DFT results

| compound | symmetry | functional | result |
|---|---|---|---|
| orthorhombic CoPtCu | Imm2 | LDA | DOS within ~0.2 eV of EF 1.041 states/eV per atom; mean Fermi velocity ⟨vF⟩ 2.880 10⁵ m/s; spin polarisation near the Fermi level -67.15 %; maximum local spin moment 1.642 Bohr magnetons |
| tetragonal EuHCl | P4/nmm | PBEsol | V/N 17.4 Å^3/atom |
| tetragonal Y2TaNi9 | P4/mmm | r2SCAN | reflectance at 450 nm 61 %; reflectance at 550 nm 60 %; reflectance at 633 nm 64 %; reflectance at 650 nm 64 % |
| Sr3Ag | Pnma | r2SCAN | K 16.1 GPa |